{"formula": "CaLaNi4In2", "sg": "Pmm2", "xc": "DFT (r2SCAN)", "electrons per atom (filled shells, In 5s)": 1.3, "band centre from the Fermi level (filled shells, In 5s) [eV]": -5.83, "electrons per atom (filled shells, In 5p)": 2.4, "band centre from the Fermi level (filled shells, In 5p) [eV]": -2.45}